Calculated properties

Within r2SCAN, Sc₂OsPt (Fm-3m) is found to have a volume of the unit cell of 269.9 Å³ and a number of atoms in the cell of 16. Within r²SCAN+D4, Y₄N₃ (R-3m) is found to have a conventional cell volume (hexagonal axes, Z = 3) of 361.6 Å³. TaOsIr (Imm2) was studied in r2SCAN, where its volume of the conventional unit cell (6 atoms) equals 91.98 Å³ and its volume per atom equals 15.33 Å³. Within r²SCAN+SOC, Si₃Ge₃N₈ (Cc) is found to have a cell volume of 635.8 Å³ and a number of formula units Z of 4. Within r2SCAN, LaIr₃Ga₂ (Cmmm) is found to have a volume of the unit cell (12 atoms) of 213.1 Å³. Within r2SCAN, SrHfPt (P4/nmm) is found to have a volume of the conventional unit cell (Z = 2) of 162.9 Å³. MgZrO3 (R3c) was studied in PBEsol, where its unit cell volume (hexagonal axes) equals 342.1 Å³, its number of atoms in the cell equals 30 and its volume per atom equals 11.40 Å³. Within r2SCAN, LaFe2Ni3 (P6/mmm) is found to have a unit-cell volume of 89.16 Å³ and a number of atoms in the cell of 6.